Calculations on the In–H complex (In_Sn–H_i) in rutile SnO2 (P42/mnm, No. 136) with PBE0 yield a charge-state transition level (+/0) referenced to the VBM of 0.64 eV.